Simulation summary

r2SCAN+rVV10 predicts that C20H6F10N2 in No. 2 has a hole mass (at 24° from [110]) of 2.0 m_e and a hole mass (at 5° from c) of 14 m_e. r2SCAN+rVV10 gives RbAgZrSe2S in No. 11 a hole mass (along b) of 0.35 m_e, a hole mass (along [101]) of 1.1 m_e and a hole mass (at 9° from [10−1]) of 17 m_e. r2SCAN+U gives chromium vanadate in No. 13 a hole mass (at 21° from the normal to the bc plane) of 2.2 m_e, a hole mass (at 21° from c) of 11 m_e and a hole mass (along b) of 26 m_e. r2SCAN+rVV10 predicts that C16H24N2NiO10S2 in No. 2 has a hole mass (along a) of 1.9 m_e and a hole mass (at 2° from the normal to the ac plane) of 44 m_e. r2SCAN+rVV10 predicts that SbTeI in C2/m has a hole mass (at 12° from the normal to the bc plane) of 0.66 m_e, a hole mass (along b) of 0.75 m_e and a hole mass (at 12° from c) of 1.2 m_e. r2SCAN predicts that K2Dy4Cu4Se9 in No. 12 has a hole mass (along b) of 0.33 m_e, a hole mass (at 11° from c) of 1.6 m_e and a hole mass (at 11° from the normal to the bc plane) of 2.9 m_e. r2SCAN+rVV10 gives Tl2PmTbSe4 in No. 10 a hole mass (normal to the ab plane) of 0.17 m_e, a hole mass (along b) of 0.41 m_e and a hole mass (along a) of 0.41 m_e. r2SCAN+U gives alpha-manganese molybdate a hole mass (at 25° from the normal to the ab plane) of 2.8 m_e and a hole mass (along b) of 3.5 m_e. r2SCAN predicts that ZrTaO4 in I41md has a hole mass (in the ab plane) of 2.4 m_e and a hole mass (along c) of 1.6 m_e. r2SCAN predicts that BiSiF7 in No. 4 has a hole mass (at 18° from the normal to the ab plane) of 1.3 m_e, a hole mass (along b) of 2.8 m_e and a hole mass (at 18° from a) of 10 m_e. r2SCAN predicts that K3YV2O8 in P-3m1 has a hole mass (in the ab plane) of 3.2 m_e and a hole mass (along c) of 3.6 m_e. r2SCAN+U gives LiV2O2F3 in No. 9 a hole mass (along c) of 5.3 m_e and a hole mass (along b) of 19 m_e. r2SCAN+rVV10 gives PaAsS4 in No. 5 a hole mass (at 3° from c) of 0.39 m_e, a hole mass (along b) of 1.6 m_e and a hole mass (at 3° from the normal to the bc plane) of 3.4 m_e. r2SCAN+rVV10 predicts that C12H12F12 in No. 2 has a hole mass (at 2° from c) of 4.0 m_e and a hole mass (at 2° from the normal to the ac plane) of 36 m_e. r2SCAN+U gives RbFeMo2O8 in P-3m1 a hole mass (in the ab plane) of 4.1 m_e. r2SCAN predicts that Ba2SrMoO6 in C2/m has a hole mass (at 17° from a) of 1.9 m_e, a hole mass (at 17° from the normal to the ab plane) of 4.4 m_e and a hole mass (along b) of 6.0 m_e.